Calculated properties

1. GeScTb (I4/mmm, No. 139): r2SCAN Tb-projected mean phonon frequency 95 cm-1, Sc-projected mean phonon frequency 177 cm-1, Ge-projected mean phonon frequency 145 cm-1